Computed values

We ran PBE+D3(BJ) on Nb2S3Se [P3m1, #156] and found that its unit cell volume is 115.9 Å³ and its number of formula units Z is 1.
We ran mBEEF on BiCsSeTe [R3m, #160] and found that its unit cell volume (hexagonal axes, 12 atoms) is 459.3 Å³.
We ran PBE on CGeHfSn [R3m, #160] and found that its unit cell volume (hexagonal axes) is 240.2 Å³ and its number of formula units Z is 3.
When ILa2Os2 [P-6m2, #187] is calculated with r2SCAN, the unit cell volume (Z = 1) is 146.2 Å³ and the volume per atom is 29.24 Å³.
When Ag2K2Se4Zr [C2/m, #12] is calculated with MACE-MPA-0+D3(BJ) (machine-learned potential), the unit cell volume is 442.6 Å³, the number of formula units Z is 2 and the volume per atom is 24.59 Å³.
When cubic perovskite KMnF3 [Pm-3m] is calculated with HSE06+D3, the unit cell volume (5 atoms) is 72.75 Å³.
When Ge [P63/mmc, #194] is calculated with SCAN, the unit cell volume (4 atoms) is 73.71 Å³.
When rock-salt BaSe [Fm-3m, #225] is calculated with SevenNet-l3i5 (machine-learned potential), the unit cell volume is 299.0 Å³ and the number of formula units Z is 4.
When GeN2Zn [P3m1, #156] is calculated with PBEsol, the unit cell volume is 46.09 Å³ and the number of atoms in the cell is 4.
When Ge2PdYZn [I-4m2, #119] is calculated with r2SCAN, the unit cell volume (Z = 2) is 179.7 Å³.
We ran r2SCAN on O4TaY [Imm2, #44] and found that its unit cell volume is 262.8 Å³ and its number of formula units Z is 2.
When Sn2Pb2SeS3 [P4/mmm] is calculated with PET-MAD-S 1.6 (machine-learned potential), the unit cell volume is 212.1 Å³ and the number of formula units Z is 1.
We ran TM on Y6NiPdAg4 [C2/m] and found that its unit cell volume is 533.1 Å³ and its number of formula units Z is 2.
When WS2 [R-3m] is calculated with r2SCAN+D3(BJ), the unit cell volume (hexagonal axes) is 161.6 Å³, the number of atoms in the cell is 9 and the volume per atom is 17.96 Å³.
We ran MACE-MPA-0 (machine-learned potential) on OSn2V6 [P-3m1, #164] (remark: doubtful: it relaxed to a cell whose proportions differ from the given one's by over 8%) and found that its unit cell volume (9 atoms) is 139.3 Å³ and its volume per atom is 15.48 Å³.
We ran r2SCAN+rVV10 on V2MnPd9 [P4/mmm] and found that its unit cell volume is 173.2 Å³ and its number of atoms in the cell is 12.